According to r2SCAN+rVV10, KVCl3 (Pnma) has a unit cell volume of 480.8 Å³ and a number of formula units Z of 4.
At the r²SCAN level, MnHf2TaN5 (P1) shows a unit cell volume of 113.7 Å³, a number of atoms in the cell of 9 and a volume per atom of 12.63 Å³.
According to r²SCAN, Pb2CdSnTe4 (R3m) has a unit cell volume (hexagonal axes) of 778.7 Å³ and a number of formula units Z of 3.
According to PET-OMat-S (machine-learned potential), Mg5Co9Sb7 (P-6) has a unit cell volume of 358.3 Å³ and a number of formula units Z of 1.
According to PBEsol, ordered In0.375Ga0.625As (P3m1) has a unit cell volume of 395.5 Å³ and a number of atoms in the cell of 16.
According to r²SCAN, NbAl5 (P6_322) has a unit cell volume (Z = 2) of 192.3 Å³ and a volume per atom of 16.02 Å³.
At the r²SCAN level, La4SnTe4 (C2/m) shows a unit cell volume (Z = 2) of 707.8 Å³.
At the r²SCAN level, TlAuSe (Cmcm) shows a unit cell volume of 355.7 Å³, a number of atoms in the cell of 12 and a volume per atom of 29.64 Å³.
At the r2SCAN+rVV10 level, Dy3BiO4Cl4 (P4mm) shows a unit cell volume of 204.0 Å³ and a number of formula units Z of 1.
According to PET-OMat-S+D3(BJ) (machine-learned potential), LiRbNa2Se2 (P4mm) has a unit cell volume of 160.5 Å³ and a number of formula units Z of 1.
At the HSE06 level, chalcopyrite AuInTe2 shows a unit cell volume of 530.7 Å³ and a number of atoms in the cell of 16.
At the MACE-MPA-0 (machine-learned potential) level, Zr6MnTe2 (P-62m) shows a unit cell volume of 191.4 Å³, a number of formula units Z of 1 and a volume per atom of 21.27 Å³.
At the r2SCAN+D3(BJ) level, Cs2HfO3 (Cmcm) shows a unit cell volume (24 atoms) of 509.2 Å³.
According to r²SCAN, NaBaP (P-62m) has a unit cell volume (Z = 3) of 256.3 Å³.
At the HSE06 level, Pb2Sn2S3Te (Cm) shows a unit cell volume (16 atoms) of 447.2 Å³ and a volume per atom of 27.95 Å³.
According to AM05, Sr2BaPBi (P4/mmm) has a unit cell volume (Z = 1) of 198.3 Å³.
According to PET-OMat-S (machine-learned potential), LaRhIn5 (P4/mmm) has a unit cell volume of 173.2 Å³, a number of atoms in the cell of 7 and a volume per atom of 24.74 Å³.
At the r²SCAN level, GeNbO (I4/mmm) shows a unit cell volume (Z = 4) of 160.3 Å³.
At the PBEsol level, ordered Ge2.5Si0.5N4 (R-3m) shows a unit cell volume (hexagonal axes) of 405.7 Å³ and a number of atoms in the cell of 42.
At the r2SCAN+rVV10 level, Cs2SnGeTe4 (C2) shows a unit cell volume (16 atoms) of 624.6 Å³.
According to r2SCAN+rVV10, Pd3CuAs8 (R-3) has a unit cell volume (hexagonal axes) of 644.4 Å³ and a number of atoms in the cell of 36.
At the PET-OMat-S (machine-learned potential) level, Os6GeAs (R-3m) shows a unit cell volume (hexagonal axes, 24 atoms) of 360.7 Å³.
At the r2SCAN+rVV10 level, V2Te3 (C2/m) shows a unit cell volume of 516.4 Å³ and a number of formula units Z of 4.
According to r2SCAN+D3(BJ), SrCaO2 (P-6m2) has a unit cell volume of 60.88 Å³ and a number of formula units Z of 1.